First-principles data

Ba3Sr2LaTe6 [No. 12] by r2SCAN+rVV10 → volume of the unit cell 937.2 Å³, number of formula units Z 2, volume per atom 39.05 Å³
MgAg2GeO4 [No. 82] by MACE-MPA-0 (machine-learned potential) → unit cell volume 231.8 Å³, number of formula units Z 2
La3Si2 [No. 127] by N12 → unit cell volume 261.8 Å³, number of atoms in the cell 10
MgAuBi [P4/nmm] by PBE+D4 → volume of the conventional unit cell (Z = 2) 143.4 Å³
CaMgCo2Al8 [No. 65] by MACE-MPA-0 (machine-learned potential) → volume of the unit cell (24 atoms) 430.3 Å³, volume per atom 17.93 Å³
Ti4GaC2O [No. 187] by HSEsol → unit-cell volume (8 atoms) 90.77 Å³
KCo(SO4)2 [No. 12] by r2SCAN+U → cell volume V (24 atoms) 324.0 Å³
3R-niobium diselenide [No. 160] by GFN1-xTB (tight binding) (remark: doubtful: it relaxed to a cell whose proportions differ from the given one's by over 8%) → cell volume V (hexagonal axes, Z = 3) 158.5 Å³
Sb2Se [No. 129] by SCAN+rVV10 → unit cell volume (6 atoms) 161.6 Å³, volume per atom 26.93 Å³
CoAgCu2 [No. 160] by EAM (force field) → volume of the conventional unit cell (hexagonal axes, Z = 3) 159.4 Å³
Hg4STe3 [No. 156] by r2SCAN → cell volume (8 atoms) 264.8 Å³
PbP [No. 164] by optB86b-vdW → cell volume V (Z = 2) 96.82 Å³
CaAu2SiTe4 [No. 23] by r2SCAN+rVV10 → cell volume (Z = 2) 489.6 Å³
Pt2SnBi [No. 187] by r2SCAN → unit cell volume 86.44 Å³, number of formula units Z 1
Ho2C2Se [No. 15] by r2SCAN → unit cell volume (20 atoms) 356.0 Å³
MnFeCoNi9 [No. 38] by PBEsol → unit cell volume 255.1 Å³, number of formula units Z 2